formula & space group & functional & result \\
\hline
monoclinic SrCuScTe3 & P21/m & r²SCAN+rVV10 & quadrupole coupling size (Cu) 6.77 MHz; highest NQR line (Cu) 3.44 MHz; field gradient Vzz (Sc) -0.93 ×10²¹ V/m²; field gradient's asymmetry (Sc) 0.13; quadrupole coupling size (Sc) 4.97 MHz; highest NQR line (Sc) 1.06 MHz \\
tetragonal KInTe2 & I4/mcm & r²SCAN & formation energy -0.90 eV/atom \\